First-principles data

Compound, Space group, Method, Result
ordered GeHf0.5Ti0.5O3, Fm-3m, SevenNet-0 (machine-learned potential), volume of the conventional unit cell (40 atoms) 505.6 Å³
ThCr2Si2-type Co2NdP2, -, PET-OMat-S (machine-learned potential), volume of the conventional unit cell 148.4 Å³; number of formula units Z 2
Cs2SI4Br2, I4/mmm, PET-MAD-S 1.6 (machine-learned potential), volume of the conventional unit cell 713.9 Å³; number of atoms in the cell 18
BaLaAgSe3, P21/m, PET-MAD-S 1.6 (machine-learned potential), volume of the conventional unit cell 363.7 Å³; number of formula units Z 2